* Fe4Ge2Y in No. 136: r2SCAN vibrational free energy (50 K) 33 meV/atom, vibrational free energy (100 K) 30 meV/atom, vibrational free energy (200 K) 12 meV/atom, vibrational free energy (298 K) -15 meV/atom, vibrational free energy (600 K) -144 meV/atom, vibrational free energy (1000 K) -373 meV/atom